r²SCAN gives Ca3TaO6 [R-3] a highest mode slope of 5.3 cm-1/GPa, a highest mode Gruneisen parameter of 0.79, a least Gruneisen parameter of modes from 50 cm-1 of 0.2 and a bulk modulus of 110 GPa.
r2SCAN+rVV10 gives AgIn₃As₂S₂ [P-4m2, #115] a highest mode slope of 5.9 cm-1/GPa, a highest mode Gruneisen parameter of 1.23, a least Gruneisen parameter of modes from 50 cm-1 of -1.4 and a bulk modulus of 61 GPa.